Simulation summary

| Compound | Symmetry | Case | Theory | Result |
|---|---|---|---|---|
| Cs3Cd(NO3)I4 | Pnma, orthorhombic | - | r2SCAN+rVV10 | cesium 5p occupation number per atom 6.0; centre of gravity of the occupied Cs 5p states with respect to the top of the valence band -6.82 eV; cadmium 4d occupation number per atom 10; centre of gravity of the occupied Cd 4d states with respect to the top of the valence band -7.51 eV; nitrogen 2p occupation number per atom 1.8; centre of gravity of the occupied N 2p states with respect to the top of the valence band -8.11 eV |
| Ga4Al2PSb5 | R3 | -1.5% biaxial strain in the (10-10) plane | SevenNet-0 (machine-learned potential) | V/N 28.1 Å^3/atom |
| BiCu3O6 | Cmmm, orthorhombic | - | r2SCAN | first-neighbor distance r(Cu–O) 1.82 angstrom; first-neighbor distance r(Bi–O) 2.29 angstrom |
| Sr2RhPdIn4 | Amm2, orthorhombic | - | r2SCAN | reflection dip wavelength λ_dip 550 nm; reflectivity at the dip 47 % |